DFT results

1. Y8PtS3 [P63mc]: r2SCAN+rVV10 electric field gradient Vzz at S -1.71 ×10²¹ V/m², electric field gradient asymmetry η at the sulfur nucleus 0.98, magnitude of CQ(S) 2.87 MHz, highest zero-field quadrupole resonance frequency of the S nuclei 1.65 MHz